Computed values

crystal; space group; case; method; remark; result
Ag5HF4; R-3m; -; r2SCAN meta-GGA; -; "ρ 7.611 g/cc; average nearest-neighbour interatomic distance 2.360 Å; lattice constant a 3.168 Å; c lattice constant 46.42 Å; average nearest-neighbor distance at the 6-coordinate Ag site 2.403 Å"
trigonal H₂Si₂O₃(0001) surface; P321; -; r2SCAN meta-GGA; -; surface energy per unit area 0.02 J/m²
orthorhombic ZnVO₃(001) surface; Pnma; 7.5 Å thick film; HSE06 hybrid DFT; -; maximum spin magnetic moment on a single atom 1.033 μ_B
AlGaAs₂ (112) [zincblende (110)] covered by cubic La₂O₃ (110); -; -; r2SCAN+rVV10; -; "interfacial work of separation 1.62 J/m²; shortest nearest-neighbor distance across the interface 1.76 Å; dipole potential step across the interface -3.25 eV"
triclinic Sr₇Ir₄O₁₉; P1̄; -; r2SCAN meta-GGA; -; largest local spin moment inside an integration sphere 0.98 μ_B
sulvanite-type Cu₃TaS₄; -; Cuᵢ; r2SCAN with HSE06 band edges; further charges may be stable; "charge-state transition level (+/0) referenced to the VBM 2.13 eV; charge-state transition level (+/0) under the CBM 0.79 eV"
orthorhombic Ba₂BN₂H; Pnma; -; r2SCAN meta-GGA; -; "main component Vzz of the EFG tensor at B -3.41 ×10²¹ V/m²; B-site field-gradient asymmetry parameter 0.01; unsigned quadrupole coupling constant (QCC) of B 3.35 MHz; highest B NQR frequency 1.67 MHz; main component Vzz of the EFG tensor at H 0.065 ×10²¹ V/m²; H-site field-gradient asymmetry parameter 0.87"
tetragonal CaY₂Sn₂; P4/mbm; -; r2SCAN meta-GGA; -; "elastic constant C11 103 GPa; elastic constant C12 42.2 GPa; elastic constant C13 34.4 GPa; elastic constant C33 97.2 GPa; elastic constant C44 46.2 GPa; elastic constant C66 45.4 GPa"
rhombohedral MoF₃(0001) surface; R3̄c; outermost layer a half-occupied layer of Mo, subsurface 3 F, from the bulk band edges; r2SCAN+U; -; surface electron affinity (EA) 2.97 eV
hexagonal NaTiS₂(101̄1) surface; P6₃/mmc; -; r2SCAN meta-GGA; -; surface energy per unit area 0.53 J/m²
SrMn2Sb2; P-3m1; -; HSE06 hybrid DFT; -; "electronic dielectric constant 9.36; refractive index 3.06; birefringence magnitude 0.003; sub-bandgap reflectance 0.257; electronic dipole polarizability 24.4 Å³ per formula unit"
Zr6FeGa2; P-62m; -; r2SCAN meta-GGA; -; total magnetic moment per atom 0.00 μ_B/atom
rhombohedral TaCrZn; R3̄m; -; r2SCAN meta-GGA; -; "NN Cr–Cr separation 2.33 Å; NN Zn–Zn separation 2.44 Å; shortest Cr–Zn bond length 2.55 Å; shortest Ta–Cr bond length 2.81 Å"
Sr3V2O8; R-3m; -; r2SCAN meta-GGA; "has imaginary modes; without LO-TO splitting"; highest optical phonon frequency at Γ 900 cm^-1
trigonal Hf₂Ti₂C; P3̄m1; -; HSE06 hybrid DFT; -; softest optical mode frequency at q = 0 (negative if unstable) 88.84 cm^-1
tetragonal Sc₄FeAg₃; P4/mmm; -; r2SCAN meta-GGA; -; g(EF) 0.86 per eV per atom